Task: estimate the HSE result for tetragonal Na2LiPO4 (I-42m).
Answer: calculated VBM–CBM gap 5.8 eV